Crystal; Symmetry; Functional; Result
silver aluminum sulfide (AgAlS2); P-4m2; r2SCAN+D3(BJ)-ATM; "unit cell volume 83.74 Å³; number of formula units Z 1"
stannite Cu2NiSnS4; -; DFT-PBE; "unit cell volume (16 atoms) 310.3 Å³; volume per atom 19.40 Å³"
ordered MgS0.5Se0.5; R-3m; revTPSS; "volume of the conventional unit cell (hexagonal axes) 229.2 Å³; number of atoms in the cell 12"
intermetallic WRuNi2; P4/mmm; vdW-DF-cx; volume of the unit cell (Z = 1) 49.87 Å³
gallium aluminum nitride (Ga5Al3N8); P3m1; DFT-r2SCAN; "conventional cell volume 176.2 Å³; number of formula units Z 1"
IrSiSe; P2_1/c; DFT-r2SCAN; cell volume (12 atoms) 208.2 Å³
indium aluminum nitride (InAlN2); Pmm2; PET-MAD-S 1.6 (machine-learned potential); "cell volume V 153.6 Å³; number of formula units Z 3"
C6H14N2Te10; P-1; HSE06+D3(BJ); "unit cell volume 531.7 Å³; number of atoms in the cell 32"